Computed values

Bi8Te9 in R-3m, rhombohedral | HSE06 with spin–orbit coupling | electrical conductivity per relaxation time σ/τ of the undoped material at 300 K: 8.9 ×10¹⁸ per Ω m s | electrical conductivity per relaxation time σ/τ of the undoped material at 600 K: 11 ×10¹⁸ per Ω m s | electrical conductivity per relaxation time σ/τ of the undoped material at 900 K: 14 ×10¹⁸ per Ω m s
Sr2Ca2Bi2O in I4/mmm, tetragonal | r²SCAN with spin–orbit coupling (remark: The undoped crystal's own electrons and holes change the coefficient by 10 μV/K or more up to 10¹⁸ per cm³ at 900 K, and the second set's often at heavier doping and lower temperature too. Those values hang on the gap, and on giving electrons and holes the same relaxation time. r2SCAN usually makes a gap too narrow. HSE06 gives these bands a gap of 0.75 eV) | a-axis electrical conductivity per relaxation time σ/τ of the undoped material at 300 K: 1.2e-05 ×10¹⁸ per Ω m s | a-axis electrical conductivity per relaxation time σ/τ of the undoped material at 600 K: 0.012 ×10¹⁸ per Ω m s | a-axis electrical conductivity per relaxation time σ/τ of the undoped material at 900 K: 0.16 ×10¹⁸ per Ω m s | σ_c/τ (undoped, 300 K): 1.5e-06 ×10¹⁸ per Ω m s | σ_c/τ (undoped, 600 K): 0.0019 ×10¹⁸ per Ω m s | σ_c/τ (undoped, 900 K): 0.028 ×10¹⁸ per Ω m s
HfTi2Ni3PdAs4 in Pm | HSE06 with spin–orbit coupling | lowest principal conductivity over scattering time at 300 K without doping: 9.6 ×10¹⁸ per Ω m s | lowest principal conductivity over scattering time at 600 K without doping: 10 ×10¹⁸ per Ω m s | lowest principal conductivity over scattering time at 900 K without doping: 11 ×10¹⁸ per Ω m s
Sr5Sn3 in I4/mcm, tetragonal | r²SCAN with spin–orbit coupling (remark: The undoped crystal's own electrons and holes change the coefficient by 10 μV/K or more up to 10²¹ per cm³ at 300 K, up to 10²¹ at 600 K and up to 10²¹ at 900 K, and the second set's often at heavier doping and lower temperature too. Those values, of which some even have their sign reversed, hang on the overlap, and on giving electrons and holes the same relaxation time. r2SCAN can close a real gap. HSE06 gives these bands no gap) | a-axis electrical conductivity per relaxation time σ/τ of the undoped material at 300 K: 8.0 ×10¹⁸ per Ω m s | a-axis electrical conductivity per relaxation time σ/τ of the undoped material at 600 K: 14 ×10¹⁸ per Ω m s | a-axis electrical conductivity per relaxation time σ/τ of the undoped material at 900 K: 20 ×10¹⁸ per Ω m s | σ_c/τ (undoped, 300 K): 5.7 ×10¹⁸ per Ω m s | σ_c/τ (undoped, 900 K): 8.8 ×10¹⁸ per Ω m s